cubic Co2MnSi(111)/hexagonal MoTe2(0001) interface | r2SCAN+rVV10 (remark: this method failed a lab check: work of separation) | separation work 1.38 J m⁻²
K2CaP4O12 in I-4 | r2SCAN+SOC | valence-band spin splitting 10 meV | magnitude of the conduction-band spin splitting 0.00 meV
Hf2Cr3Mn in R-3m | MACE-MPA-0 (machine-learned potential) | frequency of the lowest Γ-point optical mode (negative values denote imaginary frequencies) 141.6 1/cm
Br6LiNaPb2 in R3 | r2SCAN shifted to the HSE06 gap+SOC | E_onset (direct absorption, α = 1/μm) 3.11 eV | computed absorption onset energy minus bandgap 0.05 eV | E_onset (direct absorption, α = 10/μm) 3.44 eV | optical absorption coefficient for vertical transitions at a wavelength of 589 nm 0.00 per μm | ideal solar cell efficiency η (thickness L = 0.5 μm, direct absorption) 3.2 %